[r2SCAN] Ni4CoFeS8 (space group F-43m): net spin moment = 0.17 μB/atom
[r²SCAN+U] rhombohedral B4Fe3O12Sm(11-23) slab (space group R32, No. 155), outermost layer O (out of BO), subsurface half a layer of B, Sm, half a layer of O, O, O, half a layer of Fe, BO, 2 O, half a layer of O and Fe, from the bulk band edges (remark: 4f levels left out): conduction band minimum below the vacuum level = 4.29 eV
[r2SCAN] hexagonal H6Ni2Pa (space group P6/mmm, No. 191): wavelength of the dip in R(λ) = 670 nm, R at the reflectance dip = 36 %
[r2SCAN] cubic GaMn2Ta (space group Fm-3m, No. 225): calculated electronic band gap E_g with SOC included = 0.00 eV
[r2SCAN] orthorhombic PdPtSi (space group Pnma, No. 62): calculated VBM–CBM gap = 0.00 eV
[B3LYP] monoclinic ILuMoO4 (space group C2/m, No. 12): elastic-constant Debye temperature T_D = 266.2 K
[r2SCAN] hexagonal Au3Mg5Zn (space group P63/mcm, No. 193): ρ × λ (worst axis) = 13.7 ×10⁻¹⁶ Ω m²
[r2SCAN] monoclinic Bi5Mg4Rh2 (space group P2/m, No. 10): N_4d(E_F) of Rh in states/(eV·Rh atom) = 0.46, N_6s(E_F) of Bi in states/(eV·Bi atom) = 0.028, N_6p(E_F) of Bi in states/(eV·Bi atom) = 0.49
[r²SCAN with HSE06 band edges] chernovite (AsO4Y), point defect Mg_{Y} (remark: further charges may be stable): FWHM at 300 K of the luminescence from electron capture by a centre of charge 0 = 0.71 eV
[r2SCAN] monoclinic FH6N2Rb (space group C2/c, No. 15): nearest-neighbour bond length d(N–H) = 1.02 Å, nearest-neighbour bond length d(H–F) = 1.85 Å, nearest-neighbour bond length d(Rb–F) = 3.07 Å
[r2SCAN] orthorhombic CaCe2Pb3Pt2Rh (space group Amm2, No. 38): nearest-neighbour bond length d(Rh–Pb) = 2.83 Å, nearest-neighbour bond length d(Pt–Pb) = 2.94 Å, nearest-neighbour bond length d(Ce–Pt) = 3.04 Å, nearest-neighbour bond length d(Ca–Pt) = 3.18 Å
[r²SCAN+rVV10] monoclinic C6H2BrF3 (space group Pc, No. 7): nearest-neighbour bond length d(C–H) = 1.08 Å, nearest-neighbour bond length d(C–F) = 1.34 Å, NN C–C separation = 1.38 Å, nearest-neighbour bond length d(C–Br) = 1.87 Å